1. tetragonal Tl2V3O8 (P4bm): r2SCAN+U (remark: the magnetic order is undecided) net magnetisation per formula unit 1.00 μ_B
2. SrAl2O4 (P6322): r2SCAN net magnetisation per formula unit 0.00 μ_B
3. rhombohedral Ba4O3 (R-3m): r2SCAN+rVV10 net magnetisation per formula unit 0.00 μ_B
4. monoclinic SmAgUO5 (P21/c): r2SCAN (remark: 4f moments left out) net magnetisation per formula unit 0.00 μ_B
5. orthorhombic Ti5Si2As2 (Cmce): r2SCAN net magnetisation per formula unit 0.00 μ_B
6. tetragonal MnFeAl4 (P4/mmm): r2SCAN net magnetisation per formula unit 0.00 μ_B
7. orthorhombic MoVSe4 (Cmmm): PBE net magnetisation per formula unit 0.42 μ_B
8. orthorhombic Ni2SbAsO8 (Imm2): HSE06 (remark: another spin order may be lower) net magnetisation per formula unit 2.00 μ_B
9. Ag2CO3 (P21/m): r2SCAN+rVV10 net magnetisation per formula unit 0.00 μ_B
10. rhombohedral Fe6AlGe (R-3m): r2SCAN net magnetisation per formula unit 14.67 μ_B
11. In2SiSe5 (P21/c): r2SCAN+rVV10 net magnetisation per formula unit 0.00 μ_B
12. cubic YbAs (Fm-3m): PBE+D3 net magnetisation per formula unit 0.00 μ_B
13. trigonal NiSc2Se5 (P-3m1): r2SCAN+rVV10 net magnetisation per formula unit 0.00 μ_B
14. orthorhombic Nd11Ni4In9 (Cmmm): r2SCAN (remark: 4f moments left out) net magnetisation per formula unit 0.00 μ_B
15. tetragonal Ca3Cu2O4Cl2 (I4/mmm): r2SCAN net magnetisation per formula unit 0.00 μ_B
16. orthorhombic AcCu5 (Cmcm): r2SCAN net magnetisation per formula unit 0.00 μ_B
17. monoclinic Sc2HfSe4 (P21/m): r2SCAN+rVV10 net magnetisation per formula unit 0.00 μ_B
18. rhombohedral La2SbI2 (R-3m): r2SCAN+rVV10 net magnetisation per formula unit 0.00 μ_B
19. orthorhombic BaCo2In3 (Cmcm): r2SCAN net magnetisation per formula unit 0.00 μ_B
20. orthorhombic BiMg2VO6 (Cmcm): r2SCAN net magnetisation per formula unit 0.00 μ_B
21. cubic SrNiO3: HSE06 (remark: doubtful) net magnetisation per formula unit 0.00 μ_B
22. tetragonal Y4Mg3Pt (P4/mmm): r2SCAN net magnetisation per formula unit 0.00 μ_B
23. rhombohedral SrCoF6 (R-3m): TASK (remark: other calculations of this phase find no net moment) net magnetisation per formula unit 5.00 μ_B
24. orthorhombic Ba5Ga6O14 (Cmc21): r2SCAN+rVV10 net magnetisation per formula unit 0.00 μ_B